Computed values

r²SCAN+D3(BJ)-ATM gives a sheet of AsSBr [P21/m] (3 layers) a cleaving energy of 0.20 J m-2.

r²SCAN+U gives GdPuO4 [I41/amd] a magnetization of 1.52 T.